compound  symmetry  functional  result
rhombohedral Mg2Zn5Te7  R3m  PBEsol  unit cell volume (hexagonal axes, Z = 3) 1234 Å³
tetragonal Hf3In4  P4/mbm  r2SCAN  volume of the conventional unit cell (14 atoms) 325.2 Å³; volume per atom 23.23 Å³